First-principles data

| compound | symmetry | case | functional | minimum static SCPH frequency in the supercell at room temperature with a machine-learning interatomic potential [1/cm] | SCPH static frequency of the lowest cell-doubling phonon at room temperature with an MLIP [1/cm] | σ^A (300 K, SCPH, MLIP, incl. zero-point motion) | vibrational free energy at room temperature from SCPH with a machine-learned potential [meV atom⁻¹] | SCPH stabilisation temperature with a machine-learned force field [K] | degree of anharmonicity σ at room temperature from SCPH with a machine-learning interatomic potential, neglecting zero-point vibrations |
|---|---|---|---|---|---|---|---|---|---|
| Ag1 As1 In2 Te2 | I-4m2 | temperature: 300 | PET-MAD, anharmonic (SCPH), on a structure that the potential relaxed and DFT didn't | 15 | 23 | 0.26 | -58.4 | 0.0 | 0.26 |